{"formula": "ZnSb2H4F16", "sg": "P-1", "xc": "r2SCAN+rVV10 shifted to the HSE06 gap", "refractive index at 589 nm (at 36° from b)": 1.43, "refractive index at 589 nm (at 29° from a)": 1.44, "refractive index at 589 nm (at 18° from c)": 1.46}
{"formula": "CaMo3P", "sg": "#166", "xc": "r2SCAN meta-GGA", "density [g/cm³]": 6.31, "energy above competing phases [meV/atom]": 126, "cohesive energy [eV/atom]": 4.89, "states at Fermi level [per eV per atom]": 0.53}
{"formula": "RbK2Bi", "sg": "#187", "xc": "HSE06 hybrid DFT", "calculated band gap [eV]": 0.42}
{"formula": "Ba3InTi2O9", "sg": "P-3m1", "xc": "HSE06 hybrid DFT", "calculated gap of one spin [eV]": 4.70}
{"formula": "Ni3P", "sg": "#82", "measured": "a = 8.957 Å (Ni3P type, 298 K, powder XRD)", "xc": "GGA-PBE", "lattice constant a [Å]": 8.957, "lattice constant c [Å]": 4.382}
{"formula": "ZrCoP", "sg": "P21/m", "xc": "r2SCAN meta-GGA", "resistivity times mean free path along worst axis [×10⁻¹⁶ Ω m²]": 53.5}
{"formula": "Cr2TiSe4", "sg": "#8", "xc": "r2SCAN meta-GGA", "bulk modulus [GPa]": 67}
{"formula": "Hf2Mo3Si4", "sg": "P21/c", "case": "(010) surface, 13.4 Å film", "xc": "rev-vdW-DF2", "remark": "doubtful: it includes the strain energy of another functional's geometry", "surface energy [J/m²]": 2.54}
{"formula": "La4IrPtAg2", "sg": "P2/m", "xc": "r2SCAN meta-GGA", "width of hyperbolic range [eV]": 0.00, "mean interband ε2 from 800 to 2500 nm": 38}
{"formula": "double perovskite Ba2HoSbO6", "case": "ε_biax = -1.5% in the (001) plane", "xc": "GGA-PBEsol", "remark": "not the ground state", "volume [Å³ per atom]": 14.5}
{"formula": "WMo2S4Te2", "sg": "#8", "case": "uniaxially strained by +2% along [010]", "xc": "r2SCAN+D3(BJ)", "remark": "without LO-TO splitting", "top optical phonon [cm⁻¹]": 427}
{"formula": "ScZnIn", "sg": "#189", "case": "spin-orbit: if heavy", "xc": "r2SCAN meta-GGA", "phonon-limited resistivity at 300 K along the best direction in r2SCAN, with any correction for spin-orbit coupling [μΩ cm]": 13.40, "ratio of the highest to the lowest resistivity by direction in r2SCAN, with any correction for spin-orbit coupling": 4.06, "phonon-limited resistivity at 77 K by Ziman's formula in r2SCAN, with any correction for spin-orbit coupling [μΩ cm]": 4.10, "rise of the phonon-limited resistivity with temperature at 300 K in r2SCAN, with any correction for spin-orbit coupling [% per K]": 0.364, "Drude lifetime of the electrons at 300 K in r2SCAN, with any correction for spin-orbit coupling [fs]": 45.0, "plasma energy in r2SCAN, with any correction for spin-orbit coupling [eV]": 2.01}
{"formula": "Sr2AgAl", "sg": "#11", "xc": "GGA-PBEsol", "lowest optical phonon at the zone centre (negative if imaginary) [cm⁻¹]": 56.05}
{"formula": "PtAu7", "sg": "Fm-3m", "xc": "r2SCAN meta-GGA", "elastic constant (C11) [GPa]": 190, "elastic constant (C12) [GPa]": 156, "elastic constant (C44) [GPa]": 36.9}
{"formula": "zincblende SiGe", "sg": "#216", "case": "(P(Si) + As(Si)) complex, modeled as an ordered alloy", "xc": "HSE06 hybrid DFT", "remark": "As_Si–P_Si(+1) can rearrange into a lower defect; As_Si–P_Si can rearrange into a lower defect; P_Si(+1) can rearrange into a lower defect", "binding energy (positive if they attract) (Fermi level at the conduction band's bottom) [eV]": -0.09, "binding energy (positive if they attract) (between neutral defects) [eV]": -0.09}
{"formula": "BaNb2F12", "sg": "#1", "xc": "r2SCAN meta-GGA", "bulk modulus [GPa]": 19}